Computed values

Task: estimate the r2SCAN meta-GGA result for Mg5Zn in P4/mmm, no. 123.
Answer: resistivity–mean free path product along the worst axis 9.21 ×10⁻¹⁶ Ω m²

Task: estimate the HSE06 hybrid DFT result for Cu2Mg3O14Si4 in C2/c, no. 15.
Answer: calculated minimum vertical gap between the valence and conduction bands 2.21 eV and calculated electronic band gap E_g with SOC included 2.15 eV

Q: What does r2SCAN with spin–orbit coupling give for BaGeSe2 in Pmc21, no. 26?
A: The valence-band spin splitting Δ_v is 47 meV, the spin splitting of the conduction band is 12 meV and the CB spin-splitting coefficient α is 0.21 eV Å.

Q: What does r2SCAN meta-GGA give for cubic antiperovskite lithium oxide bromide?
A: The ρ is 3.14 g/cm³, the formation energy with respect to competing phases is 40 meV/atom and the cohesive energy E_c is 3.63 eV per atom.

Task: estimate the r2SCAN with spin–orbit coupling result for Co2InZn in Pmmm, no. 47.
Answer: Co orbital moment for magnetization along the a axis 0.071 μ_B and m_L(Co) with spins along the c direction 0.070 μ_B

Q: What does r2SCAN+rVV10 give for the neutral He interstitial (He_{i}) in Al5Ni2Ti in I4/mmm, no. 139 (32 atoms per supercell, pure elements as reference)?
A: The defect formation enthalpy ΔH_f is 5.18 eV.

Task: estimate the r2SCAN meta-GGA result for defect chalcopyrite ZnGa2S4 in I-4.
Answer: pressure coefficient dω/dp of the highest optical phonon 7.9 cm-1/GPa, −∂ln ν/∂ln V for the topmost phonon mode 1.11, lowest mode Grüneisen parameter γ_i, excluding modes below 50 cm-1 0.1 and K_0 51 GPa

Q: What does r2SCAN meta-GGA give for AgLa5Ru2 in I4/mcm, no. 140?
A: The g(E_F) is 0.77 per eV per atom.

Task: estimate the HSE06 hybrid DFT result for BaCa2O9Si3 in P-1, no. 2.
Answer: calculated band-gap energy 6.51 eV

Q: What does r2SCAN meta-GGA give for CaLaGa2 in Fm-3m?
A: The imaginary part of the dielectric constant due to interband transitions at 3 eV is 7.6 and the imaginary part of the dielectric constant due to interband transitions at 5 eV is 3.9.

Task: estimate the r2SCAN's bands with HSE06's correction to the gap (with spin-orbit coupling) result for Cu2BeSiS4 in I-42m (temperature: 600, carriers: electrons, doping: 19).
Answer: calculated electronic band gap E_g with SOC included 2.70 eV

Task: estimate the SCAN+rVV10 result for Ag2LaMg2 in I4/mmm, no. 139.
Answer: volume 23.2 Å³ per atom